Crystal & Symmetry & Functional & Remark & Result \\
\hline
langasite-type Ba$_3$Ga$_3$NbO$_{14}$Si$_2$ & - & r2SCAN & signs depend on the cell's orientation & linear electrooptic coefficient r11 (electronic only) 0.47 pm/V; linear electrooptic coefficient r41 (electronic only) 0.00 pm/V \\
BaSi2P2 & P42mc & r2SCAN & signs depend on the cell's orientation & linear electrooptic coefficient r33 (electronic only) -2.80 pm/V; linear electrooptic coefficient r51 (electronic only) -0.48 pm/V; linear electrooptic coefficient r13 (electronic only) -0.43 pm/V \\
tetragonal Ba$_4$BiOSb & I4mm, tetragonal & r2SCAN and r2SCAN+rVV10 & signs depend on the cell's orientation & linear electrooptic coefficient r33 (electronic only) -3.07 pm/V; linear electrooptic coefficient r51 (electronic only) 0.91 pm/V; linear electrooptic coefficient r13 (electronic only) 0.86 pm/V \\
monoclinic AlO$_{12}$P$_2$STa & Cc, monoclinic & r2SCAN & signs depend on the cell's orientation & linear electrooptic coefficient r11 (electronic only) -0.72 pm/V; linear electrooptic coefficient r33 (electronic only) 1.07 pm/V; linear electrooptic coefficient r23 (electronic only) -0.40 pm/V; linear electrooptic coefficient r13 (electronic only) -0.65 pm/V; linear electrooptic coefficient r42 (electronic only) -0.42 pm/V; linear electrooptic coefficient r21 (electronic only) 0.57 pm/V \\
tetragonal Mg$_2$Se$_4$Si & I$\bar{4}$2m, tetragonal & r2SCAN and r2SCAN+rVV10 & signs depend on the cell's orientation & linear electrooptic coefficient r41 (electronic only) -1.51 pm/V; linear electrooptic coefficient r63 (electronic only) -1.52 pm/V \\
wurtzite-derived CdGeN$_2$ & - & r2SCAN & signs depend on the cell's orientation & linear electrooptic coefficient r13 (electronic only) -0.04 pm/V; linear electrooptic coefficient r42 (electronic only) 0.51 pm/V; linear electrooptic coefficient r51 (electronic only) -0.04 pm/V; linear electrooptic coefficient r33 (electronic only) -0.41 pm/V; linear electrooptic coefficient r23 (electronic only) 0.51 pm/V \\
DyNiBi & F-43m & r2SCAN & signs depend on the cell's orientation & linear electrooptic coefficient r41 (electronic only) 8.44 pm/V \\
AlGeP & P3m1 & r2SCAN & signs depend on the cell's orientation & linear electrooptic coefficient r33 (electronic only) 1.96 pm/V; linear electrooptic coefficient r13 (electronic only) -0.39 pm/V; linear electrooptic coefficient r51 (electronic only) -0.41 pm/V; linear electrooptic coefficient r22 (electronic only) -0.22 pm/V \\